crystal & theory & C_V at 50 K [J/(mol K)] & C_V at 100 K [J/(mol K)] & C_V at 200 K [J/(mol K)] & C_V at 298 K [J/(mol K)] & C_V at 600 K [J/(mol K)] & C_V at 1000 K [J/(mol K)] \\
\hline
sulvanite-type copper tantalum selenide (Cu3TaSe4) & r2SCAN meta-GGA & 68.0 & 135.2 & 178.4 & 189.6 & 196.8 & 198.4 \\